r²SCAN run on CdCu2Ca5 [I4/mcm, No. 140] finished: unscreened plasma frequency = 3.17 eV, Fermi velocity vF (rms) = 4.24 ×10⁵ m/s, product of resistivity and mean free path = 21.8 ×10⁻¹⁶ Ω m², smallest principal plasma frequency = 2.88 eV, highest plasma frequency ωp in any direction = 3.31 eV, ρ0λ along the best axis = 20.1 ×10⁻¹⁶ Ω m²
r2SCAN+rVV10 run on Ba6IrO2 [C2/c], 193Ir Mössbauer spectrum finished: Ir isomer shift δ (vs. Ir metal) = 2.85 mm/s
HSE run on Nb2TaSi2 [P4/mbm, No. 127], neutral niobium monovacancy, 30-atom cell, from the pure elements (remark: doubtful: it includes the strain energy of another functional's geometry) finished: formation enthalpy = 2.74 eV
r²SCAN run on SnHfO4 [Pc, No. 7] finished: K0 = 180 GPa
r2SCAN+rVV10 shifted to the HSE06 gap run on AgIn5Te4Se4 [P-42m] finished: calculated offset of the absorption onset above the band gap = 0.21 eV, direct-transition absorption onset at α = 10 × 10⁴ cm⁻¹ = 2.23 eV, coefficient of direct absorption for 589 nm light = 6.0 per μm, η_max of an ideal 0.5 μm thick solar cell (direct transitions only) = 19.7 %
a dielectric-dependent hybrid + SOC run on junction between SrSnO3 and KNb0.25Sb0.75O3, strained to SrSnO3 (001) (remark: this method failed a lab check: barrier for electrons) finished: conduction band offset of KNb0.25Sb0.75O3 with respect to SrSnO3 = -1.382 eV
r2SCAN+D4 run on ScGeTe4 [Cmc21] finished: K0 = 23 GPa
r²SCAN run on Be7CuB2 [P4mm, No. 99] finished: K0 = 147 GPa
r²SCAN run on Ga3FeSc3 [C2/m, No. 12] finished: largest sphere-integrated spin magnetic moment = 2.64 Bohr magnetons
r2SCAN shifted to the HSE06 gap run on Rb2Cu(SO4)2·6H2O [P21/c, No. 14] finished: direct-transition absorption onset at α = 1 × 10⁴ cm⁻¹ = 5.81 eV, calculated offset of the absorption onset above the band gap = 1.27 eV, direct-transition absorption onset at α = 10 × 10⁴ cm⁻¹ = 9.85 eV, coefficient of direct absorption for 589 nm light = 0.00 per μm, η_max of an ideal 0.5 μm thick solar cell (direct transitions only) = 0.0 %
r2SCAN+rVV10 run on Rb2BeMnS4 [Fddd] finished: average volume per atom = 25.5 Å³ per atom
DFT-LDA run on SiS [Cmc21, No. 36], 2D sheet, 4 layers (remark: doubtful: the cells may differ in a second way, such as a distortion that only some of them made, so their differences needn't come from the stated change) finished: VBM depth below vacuum = 5.04 eV
r²SCAN run on NiPt3Zr2Si4 [P-4m2, No. 115], palladium substituting for nickel, 1 in 4 finished: lattice parameter a = 3.851 Å, c-axis lattice parameter = 10.59 Å, ⟨dNN⟩ (dopant site, 4-fold coordination) = 2.469 Å, relative change in mean atomic volume = 0.863 %
r2SCAN+U run on Ca2NiRhO6 [C2/m] finished: K0 = 150 GPa
r²SCAN run on IrSrGe [P213, No. 198] finished: absolute value of the nuclear quadrupole coupling constant of germanium = 65.3 MHz, Ge NQR frequency ν_NQR (highest line) = 10.9 MHz
r²SCAN run on BeZnGa4SnGeP8 [Pmn21] finished: K0 = 84 GPa